Calculated properties

## tetragonal Ti₂FeIr₂CuIn₂ [P-4m2]
DFT (r2SCAN) results
remark: metallic, and in good metals electrons carry most of the heat
bulk-to-shear modulus ratio: 3.41
longitudinal speed of sound: 4.67 km/s
transverse sound velocity: 2.14 km/s
average speed of sound: 2.42 km/s
Debye temperature T_D: 289 K
κ_L,min: 0.81 W m-1 K-1

## NaYP2O7 [P21]
DFT (r2SCAN) results
elastic stiffness C11: 108 GPa
elastic stiffness C12: 31.4 GPa
elastic stiffness C13: 31.8 GPa
elastic stiffness C22: 57.9 GPa
elastic stiffness C23: 2.3 GPa
elastic stiffness C33: 78.7 GPa

## monoclinic Ba₂Ni₂ClF₇ [P2₁/m]
r2SCAN+U results
bulk-to-shear modulus ratio: 2.12
longitudinal speed of sound: 4.69 km/s
transverse sound velocity: 2.52 km/s
average speed of sound: 2.82 km/s
Debye temperature T_D: 336 K
κ_L,min: 0.87 W m-1 K-1

## monoclinic SnIrTe [P2₁]
hybrid DFT (HSE06) results
calculated smallest direct gap: 1.14 eV
calculated band gap including spin-orbit coupling: 0.73 eV
calculated lowest direct bandgap including spin-orbit interaction: 0.99 eV

## hexagonal Zr₃IrAu₂Zn₃ [P-62m]
DFT (r2SCAN) results
Fermi-level density of states g(E_F) in the presence of SOC: 0.47 per eV per atom

## Mg3Zn2As4 [C2/m]
DFT (r2SCAN) results
reflectivity at 450 nm: 41 %
reflectivity at 550 nm: 37 %
reflectivity at 633 nm: 34 %
reflectivity at 650 nm: 34 %

## tetragonal BaAlGeF [P4/nmm], mobile holes (h⁺)
r2SCAN with spin–orbit coupling results
remark: The undoped crystal's own electrons and holes change the coefficient by 10 μV/K or more up to 10²⁰ per cm³ at 300 K, up to 10²¹ at 600 K and up to 10²¹ at 900 K, and the second set's often at heavier doping and lower temperature too. Those values hang on the overlap, and on giving electrons and holes the same relaxation time. r2SCAN can close a real gap. HSE06 gives these bands no gap
Seebeck coefficient at 600 K and a carrier concentration of 1e+18 cm⁻³: 33 uV/K
Seebeck coefficient at 600 K and a carrier concentration of 1e+19 cm⁻³: 34 uV/K
Seebeck coefficient at 600 K and a carrier concentration of 1e+20 cm⁻³: 40 uV/K
Seebeck coefficient at 600 K and a carrier concentration of 1e+21 cm⁻³: 36 uV/K

## PtCu12Au3 [P4/mmm]
DFT (r2SCAN) results
cell volume per atom: 12.9 Å3/atom

## BiAuO2 [C2/m]
DFT (r2SCAN) results
Au–O nearest-neighbor distance: 2.00 Å
Bi–O nearest-neighbor distance: 2.17 Å

## HfO2, Si migration by the interstitial mechanism, polar orthorhombic, charge 0
DFT (r2SCAN) results
remark: this method missed its lab check
E_m along [0 0 1]: 1.42 eV

## SrMg3Ir2 [P6/mmm]
DFT (r2SCAN) results
enthalpy of formation: -0.28 eV per atom

## 2H-indium(II) selenide [P6₃/mmc]
HSE06+D3 results
enthalpy of formation: -0.59 eV per atom
experiment: InSe (phase not stated): formation enthalpy = -118 kJ/mol (powder, 298.15 K, uncertainty 13 kJ/mol, auxiliary data not documented, oxygen combustion calorimetry)

## tetragonal U₃Fe₂C₅ [I4/mmm]
DFT (r2SCAN) results
bare Drude plasma energy: 2.47 eV
unscreened plasma energy (minimum over polarisation directions): 1.21 eV
lowest-energy plasmon: 17.93 eV
solar absorptance α_s (opaque): 49 %
luminous transmittance of a 10 nm thick film: 27 %
hyperbolic bandwidth: 0.00 eV

## triclinic RbKSnSeS₂ [P-1]
r2SCAN+rVV10 results
calculated energy gap: 2.41 eV

## Sr2Ac3PaN6 [C2/m]
DFT (r2SCAN) results
density-of-states mass of conduction electrons: 1.5 m_0
effective density of states for electrons at room temperature: 4.5e+19 per cm³
energy distance from the lowest conduction band to the next: 0.58 eV
effective mass of holes: 1.2 m_0
density-of-states mass m_d* for holes: 3.4 m_0
VB effective density of states at room temperature: 1.6e+20 per cm³

## rhombohedral Nb₃W(PO₄)₆ [R3]
r2SCAN+U results
E above hull: 0.0 meV atom⁻¹
density ρ: 3.52 g cm⁻³